First-principles data

crystal & space group & measured & theory & result \\
\hline
trigonal Ni$_2$Ga$_2$Sn & P$\bar{3}$m1 & - & r²SCAN & E$_{hull}$ 96 meV atom⁻¹; cohesive energy (E$_{coh}$) 3.89 eV per atom; density of states at the Fermi level 0.25 per eV per atom; γ$_{bare}$ 2.90 mJ/(mol K²); calculated density 8.22 g/cc; SOC-corrected formation energy -0.243 eV per atom \\
tetragonal NbCoGa$_5$ & P4/mmm & - & r²SCAN & E$_{hull}$ 76 meV atom⁻¹; cohesive energy (E$_{coh}$) 3.83 eV per atom; density of states at the Fermi level 0.42 per eV per atom; γ$_{bare}$ 6.93 mJ/(mol K²); calculated density 7.83 g/cc \\
tetragonal Ca$_2$GaAl & P4/mmm & - & r²SCAN & E$_{hull}$ 85 meV atom⁻¹; cohesive energy (E$_{coh}$) 2.99 eV per atom; density of states at the Fermi level 0.43 per eV per atom; γ$_{bare}$ 4.08 mJ/(mol K²); calculated density 2.95 g/cc \\
marcasite-type nickel diantimonide (NiSb2) & - & density 8.01 g/cm³ (marcasite, 298 K), formation enthalpy -74.1 kJ/mol (ε) & r²SCAN & E$_{hull}$ 0.0 meV atom⁻¹; cohesive energy (E$_{coh}$) 3.44 eV per atom; density of states at the Fermi level 0.42 per eV per atom; γ$_{bare}$ 2.94 mJ/(mol K²); calculated density 7.92 g/cc; SOC-corrected formation energy -0.191 eV per atom \\
orthorhombic Co$_4$B$_3$ & Pnma & - & r²SCAN & E$_{hull}$ 72 meV atom⁻¹; cohesive energy (E$_{coh}$) 5.53 eV per atom; density of states at the Fermi level 0.48 per eV per atom; γ$_{bare}$ 7.84 mJ/(mol K²); calculated density 7.84 g/cc \\
hexagonal HfAu$_6$Zn$_6$ & P6/mmm & - & r²SCAN & E$_{hull}$ 19 meV atom⁻¹; cohesive energy (E$_{coh}$) 3.03 eV per atom; density of states at the Fermi level 0.21 per eV per atom; γ$_{bare}$ 6.4 mJ/(mol K²); calculated density 13.93 g/cc; SOC-corrected formation energy -0.293 eV per atom \\
Ca2CuSi & P21/m & - & r²SCAN & E$_{hull}$ 54 meV atom⁻¹; cohesive energy (E$_{coh}$) 3.55 eV per atom; density of states at the Fermi level 0.45 per eV per atom; γ$_{bare}$ 4.24 mJ/(mol K²); calculated density 2.95 g/cc \\
orthorhombic Zr$_{12}$In$_3$Sb & Pmmm & - & r²SCAN & E$_{hull}$ 38 meV atom⁻¹; cohesive energy (E$_{coh}$) 5.21 eV per atom; density of states at the Fermi level 0.96 per eV per atom; γ$_{bare}$ 36.3 mJ/(mol K²); calculated density 7.22 g/cc; SOC-corrected formation energy -0.331 eV per atom \\
tetragonal Hf$_2$RhZn & P4/mmm & - & r²SCAN & E$_{hull}$ 45 meV atom⁻¹; cohesive energy (E$_{coh}$) 5.46 eV per atom; density of states at the Fermi level 0.52 per eV per atom; γ$_{bare}$ 4.92 mJ/(mol K²); calculated density 12.49 g/cc; SOC-corrected formation energy -0.556 eV per atom \\
orthorhombic HfCoGe & Pnma & - & r²SCAN & E$_{hull}$ 0.0 meV atom⁻¹; cohesive energy (E$_{coh}$) 5.62 eV per atom; density of states at the Fermi level 0.41 per eV per atom; γ$_{bare}$ 2.88 mJ/(mol K²); calculated density 11.35 g/cc; SOC-corrected formation energy -0.631 eV per atom \\
rhombohedral AgCd$_2$AtO$_6$ & R3 & - & r²SCAN & E$_{hull}$ 59 meV atom⁻¹; density of states at the Fermi level 0.20 per eV per atom; γ$_{bare}$ 4.6 mJ/(mol K²); calculated density 7.66 g/cc; SOC-corrected formation energy -0.569 eV per atom \\
La3Al2Si4 & C2/m & - & r²SCAN & E$_{hull}$ 35 meV atom⁻¹; cohesive energy (E$_{coh}$) 4.88 eV per atom; density of states at the Fermi level 0.53 per eV per atom; γ$_{bare}$ 11.34 mJ/(mol K²); calculated density 4.76 g/cc \\
orthorhombic Zr$_3$Pd$_4$Ga$_4$ & Immm & - & r²SCAN & E$_{hull}$ 104 meV atom⁻¹; cohesive energy (E$_{coh}$) 4.76 eV per atom; density of states at the Fermi level 0.53 per eV per atom; γ$_{bare}$ 13.9 mJ/(mol K²); calculated density 8.71 g/cc \\
La2Pd4Ge3As & P-4m2 & - & r²SCAN & E$_{hull}$ 65 meV atom⁻¹; cohesive energy (E$_{coh}$) 4.78 eV per atom; density of states at the Fermi level 0.63 per eV per atom; γ$_{bare}$ 14.8 mJ/(mol K²); calculated density 8.44 g/cc \\
tetragonal Hf$_2$Ga$_3$ & P4/m & - & r²SCAN & E$_{hull}$ 67 meV atom⁻¹; cohesive energy (E$_{coh}$) 4.74 eV per atom; density of states at the Fermi level 0.45 per eV per atom; γ$_{bare}$ 5.35 mJ/(mol K²); calculated density 10.63 g/cc; SOC-corrected formation energy -0.492 eV per atom \\
orthorhombic ZrCo$_6$Zn$_6$ & Immm & - & r²SCAN & E$_{hull}$ 19 meV atom⁻¹; cohesive energy (E$_{coh}$) 3.42 eV per atom; density of states at the Fermi level 0.39 per eV per atom; γ$_{bare}$ 12.1 mJ/(mol K²); calculated density 8.15 g/cc \\
orthorhombic YbGa$_2$Ge$_3$ & Cmc2$_1$ & - & r²SCAN & E$_{hull}$ 0.0 meV atom⁻¹; cohesive energy (E$_{coh}$) 3.58 eV per atom; density of states at the Fermi level 0.18 per eV per atom; γ$_{bare}$ 2.58 mJ/(mol K²); calculated density 6.86 g/cc; SOC-corrected formation energy -0.353 eV per atom \\
Zr2CoCu & Amm2 & - & r²SCAN & E$_{hull}$ 44 meV atom⁻¹; cohesive energy (E$_{coh}$) 5.20 eV per atom; density of states at the Fermi level 0.59 per eV per atom; γ$_{bare}$ 5.56 mJ/(mol K²); calculated density 7.44 g/cc \\
TiRhPdIn & F-43m & - & r²SCAN & E$_{hull}$ 49 meV atom⁻¹; cohesive energy (E$_{coh}$) 4.81 eV per atom; density of states at the Fermi level 0.82 per eV per atom; γ$_{bare}$ 7.72 mJ/(mol K²); calculated density 9.66 g/cc \\
Sr2Au5Al3 & Ibam & - & r²SCAN & E$_{hull}$ 48 meV atom⁻¹; cohesive energy (E$_{coh}$) 3.82 eV per atom; density of states at the Fermi level 0.39 per eV per atom; γ$_{bare}$ 9.1 mJ/(mol K²); calculated density 9.55 g/cc; SOC-corrected formation energy -0.690 eV per atom \\
Heusler Co$_2$VAl & - & - & r²SCAN & E$_{hull}$ 0.0 meV atom⁻¹; cohesive energy (E$_{coh}$) 4.87 eV per atom; density of states at the Fermi level 0.28 per eV per atom; γ$_{bare}$ 2.64 mJ/(mol K²); calculated density 6.95 g/cc \\
rhombohedral Y$_8$CP$_3$S$_3$ & R$\bar{3}$m & - & r²SCAN & E$_{hull}$ 40 meV atom⁻¹; cohesive energy (E$_{coh}$) 5.75 eV per atom; density of states at the Fermi level 0.36 per eV per atom; γ$_{bare}$ 12.8 mJ/(mol K²); calculated density 4.43 g/cc \\
tetragonal Ca$_5$Ag$_2$Sb & I4/mcm & - & r²SCAN & E$_{hull}$ 35 meV atom⁻¹; cohesive energy (E$_{coh}$) 2.87 eV per atom; density of states at the Fermi level 0.49 per eV per atom; γ$_{bare}$ 9.20 mJ/(mol K²); calculated density 3.75 g/cc; SOC-corrected formation energy -0.535 eV per atom \\
tetragonal HfFe$_2$P$_2$ & I4/mmm & - & r²SCAN & E$_{hull}$ 64 meV atom⁻¹; cohesive energy (E$_{coh}$) 5.22 eV per atom; density of states at the Fermi level 0.39 per eV per atom; γ$_{bare}$ 4.60 mJ/(mol K²); calculated density 9.43 g/cc; SOC-corrected formation energy -0.720 eV per atom \\
monoclinic Pd$_8$Te$_2$S & C2/m & - & r²SCAN & E$_{hull}$ 82 meV atom⁻¹; cohesive energy (E$_{coh}$) 3.87 eV per atom; density of states at the Fermi level 0.48 per eV per atom; γ$_{bare}$ 12.5 mJ/(mol K²); calculated density 10.26 g/cc; SOC-corrected formation energy -0.202 eV per atom \\
VFeB & P-62m & - & r²SCAN & E$_{hull}$ 111 meV atom⁻¹; cohesive energy (E$_{coh}$) 5.68 eV per atom; density of states at the Fermi level 0.59 per eV per atom; γ$_{bare}$ 4.14 mJ/(mol K²); calculated density 6.86 g/cc \\
Co4Ni7Rh & P-1 & - & r²SCAN & E$_{hull}$ 18 meV atom⁻¹; cohesive energy (E$_{coh}$) 4.74 eV per atom; density of states at the Fermi level 0.88 per eV per atom; γ$_{bare}$ 24.8 mJ/(mol K²); calculated density 9.49 g/cc \\
orthorhombic InGe$_2$Te$_3$ & Immm & - & r2SCAN+rVV10 & E$_{hull}$ 91 meV atom⁻¹; cohesive energy (E$_{coh}$) 3.18 eV per atom; density of states at the Fermi level 0.35 per eV per atom; γ$_{bare}$ 4.92 mJ/(mol K²); calculated density 6.51 g/cc; SOC-corrected formation energy -0.124 eV per atom \\
tetragonal Sr$_2$PtCu$_3$Sn$_4$ & P$\bar{4}$m2 & - & r²SCAN & E$_{hull}$ 45 meV atom⁻¹; cohesive energy (E$_{coh}$) 3.86 eV per atom; density of states at the Fermi level 0.41 per eV per atom; γ$_{bare}$ 9.6 mJ/(mol K²); calculated density 7.67 g/cc; SOC-corrected formation energy -0.457 eV per atom \\
Zr3Pt3In2Al & Amm2 & - & r²SCAN & E$_{hull}$ 0.0 meV atom⁻¹; cohesive energy (E$_{coh}$) 5.73 eV per atom; density of states at the Fermi level 0.24 per eV per atom; γ$_{bare}$ 5.04 mJ/(mol K²); calculated density 10.82 g/cc; SOC-corrected formation energy -1.002 eV per atom \\
Ir2ZnAl & P4/mmm & - & r²SCAN & E$_{hull}$ 24 meV atom⁻¹; cohesive energy (E$_{coh}$) 5.48 eV per atom; density of states at the Fermi level 0.22 per eV per atom; γ$_{bare}$ 2.12 mJ/(mol K²); calculated density 14.72 g/cc; SOC-corrected formation energy -0.630 eV per atom \\
orthorhombic Ca$_4$Ga$_3$Si & Pmm2 & - & r²SCAN & E$_{hull}$ 9 meV atom⁻¹; cohesive energy (E$_{coh}$) 3.25 eV per atom; density of states at the Fermi level 0.54 per eV per atom; γ$_{bare}$ 10.16 mJ/(mol K²); calculated density 3.21 g/cc \\